Calculated properties

monoclinic NiRhCu (space group P2_1/m); r2SCAN meta-GGA; energy above hull 45 meV/atom; cohesive energy 4.62 eV/atom; states at Fermi level 0.86 per eV per atom; unenhanced Sommerfeld coefficient 6.09 mJ/(mol K²); density 10.29 g/cm³
tetragonal CaSnAs (space group P4/nmm); r2SCAN+rVV10; energy above hull 0.0 meV/atom; cohesive energy 3.79 eV/atom; states at Fermi level 0.24 per eV per atom; unenhanced Sommerfeld coefficient 1.68 mJ/(mol K²); density 4.84 g/cm³; formation energy with spin-orbit coupling -0.880 eV/atom